Simulation summary

According to HSE06, neutral N on the C site in rhombohedral CCrNNb in R3m, no. 160 (28-atom cell) has an average DOS within approximately ±0.4 eV of the Fermi level of 0.154 states/eV per atom, a spin polarization around the Fermi energy of -71.37 %, a net spin magnetic moment per cell of 13.06 Bohr magnetons and a max. atomic spin moment m_s of 2.453 Bohr magnetons. According to r²SCAN with hybrid band edges, amorphous Al0.9Ga0.1O0.91N0.39/GaN (remark: a learned potential made the glass) has a valence-band offset (semiconductor minus the insulator) of 0.097 eV. At the r2SCAN level, rhombohedral Ba2S6TaZr in R-3m, no. 166 shows a ΔE_hull of 41 meV/atom, a cohesive energy of the solid of 5.46 eV/atom, a density of 5.00 g/cc and a formation energy per atom including spin-orbit coupling of -1.913 eV/atom. According to r²SCAN+SOC, holes in BaPt(SO4)2 in C2/m (remark: The holes are so heavy that they may hop rather than move in bands, which the calculation assumes) has a maximum S²σ/τ at 300 K of 11 ×10¹⁰ W/(m K² s), a maximum S²σ/τ at 600 K of 12 ×10¹⁰ W/(m K² s) and a maximum S²σ/τ at 900 K of 11 ×10¹⁰ W/(m K² s). At the r²SCAN+rVV10 level, Pm-3m HoHg(110) on R-3m Ca2PI(10-14) shows a d_min (film–substrate) of 2.76 angstrom and an interface dipole (ID) of 1.23 eV. At the r²SCAN+U level, monoclinic Br8Ca2CeK in P2/m, no. 10 shows a volume per atom of 35.9 Å³ per atom. According to r²SCAN with HSE06 band edges, interstitial H in rhombohedral aluminum carbide has a (+/-) defect level above the top of the valence band of 1.45 eV and a (+/-) defect level below the bottom of the conduction band of 0.71 eV. At the r2SCAN level, monoclinic AuHfSi in C2/m, no. 12 shows a spectral reflectance R(λ) at 450 nm of 49 %, a spectral reflectance R(λ) at 550 nm of 52 %, a spectral reflectance R(λ) at 633 nm of 50 % and a spectral reflectance R(λ) at 650 nm of 50 %. According to HSE06+SOC, free holes in triclinic C2H5KN3O4PS in P-1, no. 2 (remark: The holes are so heavy that they may hop rather than move in bands, which the calculation assumes) has a maximum S²σ/τ at 300 K of 2.2 ×10¹⁰ W/(m K² s), a maximum S²σ/τ at 600 K of 1.7 ×10¹⁰ W/(m K² s) and a maximum S²σ/τ at 900 K of 1.5 ×10¹⁰ W/(m K² s). According to r2SCAN, tetragonal AlCrFe2 in P4/mmm, no. 123 has a DOS at the Fermi level of 0.77 per eV per atom. According to r²SCAN with HSE06's shift, amorphous Si73Ba27 oxynitride with 11% N (remark: a learned potential made the glass) has a calculated Tauc gap energy E_T of 5.647 eV and a n at 633 nm of 1.647. According to r2SCAN, K2Zn(H2P2O7)2·2H2O in P-1 has a ⟨q_Bader⟩(K) of 0.91 e, a ⟨q_Bader⟩(Zn) of 1.47 e, a ⟨q_Bader⟩(H) of 0.65 e, a ⟨q_Bader⟩(P) of 3.87 e and a ⟨q_Bader⟩(O) of -1.50 e.